triclinic AgO$_8$PdS$_2$ in P$\bar{1}$, #2
functional: r2SCAN meta-GGA
⟨q$_{Bader}$⟩(Ag): 0.82 e
⟨q$_{Bader}$⟩(Pd): 1.47 e
⟨q$_{Bader}$⟩(S): 4.04 e
⟨q$_{Bader}$⟩(O): -1.30 e

orthorhombic Ca$_3$PbSe$_4$ in Pmmm, #47
functional: r2SCAN meta-GGA
shear modulus: 33 GPa
elastic modulus (E): 82 GPa

V4AlB5 in Amm2
functional: TM
remark: doubtful: it includes the strain energy of another functional's geometry
mixing energy relative to V$_2$B$_3$ and V$_2$Al$_3$ in the Cmcm structure: 94.13 meV per atom

orthorhombic CoMoNi$_2$ in Pmmn, #59
functional: r2SCAN meta-GGA
volume per atom: 12 A^3/atom